Calculated properties

TaNbN2 [Pc] was studied in DFT (LDA) (remark: doubtful: it includes the strain energy of another functional's geometry), where its energy of mixing from NbN and TaN in the I41md structure equals -2.683 meV/atom.